DFT results

crystal & space group & functional & result \\
\hline
rhombohedral rubidium zirconium chloride (Rb2ZrCl6) & No. 148 & vdW-DF-cx & cell volume (hexagonal axes) 744.8 Å³; number of formula units Z 3 \\
LaGa3 & I4/mmm & PET-OMat-S (machine-learned potential) & unit cell volume 709.6 Å³; number of formula units Z 8; volume per atom 22.18 Å³ \\
orthorhombic tantalum carbide (Ta2C) & No. 58 & hybrid DFT (HSE06) & unit cell volume 82.24 Å³; number of atoms in the cell 6 \\
Fe3Ni & P2/m & SevenNet-l3i5 (machine-learned potential) & cell volume V 46.11 Å³; number of atoms in the cell 4 \\
monoclinic FO3SSb & No. 11 & SevenNet-l3i5 (machine-learned potential) & unit cell volume 206.2 Å³; number of atoms in the cell 12 \\
Sn4SSe3 & Pmmm & hybrid DFT (HSE06) & volume of the unit cell 212.3 Å³; number of atoms in the cell 8; volume per atom 26.54 Å³ \\
NaNiF3 & Pnma & DFT (r2SCAN) & volume of the unit cell 224.2 Å³; number of formula units Z 4; volume per atom 11.21 Å³ \\
Mg2Zn2SnPbO8 & C2/m & DFT-PBEsol & conventional cell volume (Z = 2) 331.4 Å³; volume per atom 11.84 Å³ \\